## Fe3Ir (Pmmn)
PET-OMat-S (machine-learned potential) results
bulk modulus: 262 GPa